First-principles data

Formula; Symmetry; Case; Theory; Remark; Result
Ca2NBr; R-3m; at 300 K; DFT (r2SCAN); -; "lattice thermal conductivity 5.4 W/(m K); isotopically pure lattice thermal conductivity 5.5 W/(m K); lattice thermal conductivity in 100 nm grains 4.1 W/(m K); lattice thermal diffusivity 3.0 mm²/s; isochoric heat capacity 1.83 MJ/(m³ K); heat capacity weighted anharmonic linewidth percent of frequency 2.5"
cubic ZrIrZnIn; F4̄3m, cubic; -1% uniaxial strain along [110]; DFT (r2SCAN); doubtful: differences from other cells or methods may come from unequal k-meshes, smearings or other settings; lowest optical phonon at the zone centre (negative if imaginary) 96.24 cm⁻¹
monoclinic Ba₂AlSe₄; P2₁/m, monoclinic; -; r2SCAN+rVV10; -; "states at the Fermi level per eV per atom of its element (Ba 5d) 0.010; states at the Fermi level per eV per atom of its element (Al 3p) 0.010; states at the Fermi level per eV per atom of its element (Se 4p) 0.11"
rhombohedral FrSbF₆; R3̄, rhombohedral; -; hybrid DFT (HSE06); -; computed band gap 7.60 eV